DFT results

Calculations on RbMgSbI<sub>6</sub> (P312) with r2SCAN yield a conventional cell volume (9 atoms) of 417.0 Å³. Calculations on AgAuN<sub>4</sub>Te<sub>2</sub> (P-1) with HSE06+D3(BJ) yield a conventional cell volume (8 atoms) of 205.5 Å³. With r²SCAN+U, we obtain for NaGdCu<sub>2</sub>F<sub>8</sub> (I422) a conventional cell volume of 300.2 Å³ and a number of atoms in the cell of 24. With r2SCAN, we obtain for Na<sub>3</sub>Np<sub>2</sub>NbN<sub>6</sub> (P-1) a conventional cell volume of 331.0 Å³ and a number of atoms in the cell of 24. Calculations on Co3Ir4 (I4/mmm) with MACE-MPA-0 (machine-learned potential) yield a conventional cell volume of 184.1 Å³, a number of atoms in the cell of 14 and a volume per atom of 13.15 Å³. With PET-MAD-S 1.6 (machine-learned potential), we obtain for Zr<sub>4</sub>AlN<sub>3</sub> (P6<sub>3</sub>/mmc) a conventional cell volume of 228.9 Å³, a number of formula units Z of 2 and a volume per atom of 14.31 Å³. With r²SCAN+U, we obtain for TlRa<sub>2</sub>Cu<sub>2</sub>CmO<sub>7</sub> (Pmm2) a conventional cell volume of 200.6 Å³ and a number of atoms in the cell of 13. Calculations on MnBe<sub>2</sub>P<sub>2</sub> (I-42d) with r²SCAN+rVV10 yield a conventional cell volume of 282.8 Å³, a number of formula units Z of 4 and a volume per atom of 14.14 Å³. With r²SCAN+rVV10, we obtain for hexagonal GST-147 (P-3m1) a conventional cell volume of 381.4 Å³ and a number of formula units Z of 1. Calculations on WPd<sub>4</sub> (I4/m) with r2SCAN yield a conventional cell volume of 148.7 Å³, a number of formula units Z of 2 and a volume per atom of 14.87 Å³. Calculations on Hf<sub>3</sub>Zr<sub>3</sub>N<sub>2</sub> (R32) with r2SCAN yield a conventional cell volume (hexagonal axes, 24 atoms) of 425.8 Å³. With r2SCAN, we obtain for CdZn<sub>4</sub>S<sub>5</sub> (P3m1) a conventional cell volume of 413.2 Å³, a number of formula units Z of 2 and a volume per atom of 20.66 Å³. Calculations on Y5Sn3 (P63/mcm) with vdW-DF3-opt2 yield a conventional cell volume (Z = 2) of 446.9 Å³ and a volume per atom of 27.93 Å³. With optB86b-vdW, we obtain for NaPbTe (P-3m1) a conventional cell volume of 242.6 Å³, a number of formula units Z of 2 and a volume per atom of 40.44 Å³. Calculations on Cs<sub>2</sub>AgAlI<sub>6</sub> (P4/mmm) with PBE yield a conventional cell volume of 415.6 Å³ and a number of atoms in the cell of 10. With r²SCAN+rVV10, we obtain for In2SnF4 (I4/mmm) a conventional cell volume of 250.9 Å³, a number of formula units Z of 2 and a volume per atom of 17.92 Å³. With SevenNet-l3i5 (machine-learned potential), we obtain for CrZn (P4/mmm) (remark: not the ground state) a conventional cell volume of 25.10 Å³ and a number of atoms in the cell of 2. Calculations on NdRbTe2 (R-3m, no. 166) with SevenNet-l3i5 (machine-learned potential) yield a conventional cell volume (hexagonal axes, 12 atoms) of 484.2 Å³. Calculations on Ag<sub>2</sub>HgSbTe<sub>4</sub> (I-42m) with r2SCAN yield a conventional cell volume of 556.5 Å³, a number of formula units Z of 2 and a volume per atom of 34.78 Å³. With r²SCAN+rVV10, we obtain for Rb<sub>2</sub>LaSbSe<sub>4</sub> (Cm) a conventional cell volume of 515.2 Å³ and a number of formula units Z of 2. With rVV10, we obtain for PbO (P4/nmm) a conventional cell volume of 83.14 Å³, a number of formula units Z of 2 and a volume per atom of 20.78 Å³. Calculations on Rb<sub>2</sub>Mn<sub>3</sub>O<sub>2</sub>(SeO<sub>3</sub>)<sub>2</sub> (C2) with r2SCAN yield a conventional cell volume (Z = 2) of 499.8 Å³. Calculations on Sr<sub>3</sub>IrZn<sub>3</sub> (C2/m) with r2SCAN yield a conventional cell volume (Z = 4) of 756.8 Å³ and a volume per atom of 27.03 Å³. Calculations on SnZnSe<sub>2</sub> (I4/mcm) with PET-OMAD-S (machine-learned potential) (remark: doubtful) yield a conventional cell volume (16 atoms) of 331.9 Å³ and a volume per atom of 20.74 Å³. With r²SCAN+rVV10, we obtain for IrIn<sub>5</sub> (Pmma) a conventional cell volume of 269.0 Å³ and a number of atoms in the cell of 12. Calculations on InPbTe<sub>2</sub> (P4/mmm) with SevenNet-0 (machine-learned potential) yield a conventional cell volume of 133.1 Å³ and a number of formula units Z of 1. With optB86b-vdW, we obtain for Cs (Im-3m) a conventional cell volume (2 atoms) of 210.0 Å³. With r2SCAN, we obtain for PaPtGa (F-43m) a conventional cell volume of 271.2 Å³, a number of atoms in the cell of 12 and a volume per atom of 22.60 Å³. With PBE, we obtain for CoAl<sub>7</sub> (Pmmm) a conventional cell volume (Z = 1) of 120.5 Å³ and a volume per atom of 15.06 Å³. With r2SCAN, we obtain for FePd<sub>6</sub>Te (P4/mmm) a conventional cell volume (8 atoms) of 124.4 Å³. Calculations on BaSr<sub>2</sub>GaO<sub>4</sub>F (I4/mcm) with SevenNet-l3i5+D3(BJ) (machine-learned potential) yield a conventional cell volume (36 atoms) of 551.8 Å³. With PET-OMat-S (machine-learned potential), we obtain for B2 FeCo (Pm-3m) a conventional cell volume of 22.96 Å³ and a number of formula units Z of 1.